DFT results

[r2SCAN+rVV10] Tl3TmY2Te6 (space group C2/m): formation energy from the elements = -1.23 eV per atom
[r2SCAN] BiZrO4 (space group P-1): formation energy from the elements = -2.38 eV per atom
[r2SCAN+D3] monoclinic Ga2S3 (space group Cc): formation energy from the elements = -0.82 eV per atom [measured: formation enthalpy -516.3 kJ/mol (298 K)]
[r2SCAN+rVV10] Bi3SbTe6 (space group P2_1/m): formation energy from the elements = -0.19 eV per atom
[r2SCAN+D4] Al2TeSBr2 (space group P-1): formation energy from the elements = -1.16 eV per atom
[r2SCAN] Al2CO (space group P-4m2): formation energy from the elements = -1.41 eV per atom
[r2SCAN+U] SmUO4 (space group R-3m): formation energy from the elements = -3.77 eV per atom
[r2SCAN+rVV10] Al(SH)S (space group Cmc2_1): formation energy from the elements = -0.84 eV per atom
[LDA] K2HfF4Br2 (space group C2/m) (remark: doubtful: it includes the strain energy of another functional's geometry): formation energy from the elements = -3.08 eV per atom
[r2SCAN] BiMgO(PO4) (space group P21/c): formation energy from the elements = -2.37 eV per atom
[r2SCAN] Rb2NiIO6 (space group C2/m): formation energy from the elements = -1.05 eV per atom
[r2SCAN] Ta0.722Cr0.278Si2 (space group P6_222), chemically disordered alloy: formation energy from the elements = -0.35 eV per atom
[r2SCAN] CdSn5S6 (space group C2/m): formation energy from the elements = -0.44 eV per atom
[HSEsol] RbLi3TiS4 (space group P2_1/m): formation energy from the elements = -1.48 eV per atom
[r2SCAN] TaW4Ru4 (space group I4/mmm): formation energy from the elements = 0.10 eV per atom
[r2SCAN+D3(BJ)] MgLaAg2Zn2 (space group P-3m1): formation energy from the elements = -0.24 eV per atom